compound, symmetry, method, correction by diffusion Monte Carlo to the cohesive energy [eV per atom]
monoclinic NaSbI4, "C2/m, no. 12", "diffusion Monte Carlo on cohesion (with LDA's fixed nodes, against r2SCAN+rVV10)", -0.11
trigonal BaMg2Sb2, "P-3m1, no. 164", "diffusion Monte Carlo on cohesion (with LDA's fixed nodes, against r2SCAN)", -0.08